DFT results

1. orthorhombic EuHg5 (space group Cmmm, no. 65): r2SCAN magnetic moment 0.00 μB/atom
2. trigonal SrZn2Sb2 (space group P-3m1, no. 164), +2.4% uniaxial strain along [1-100]: r2SCAN+rVV10 density of states within about 0.2 eV of the Fermi level 0.032 states/eV per atom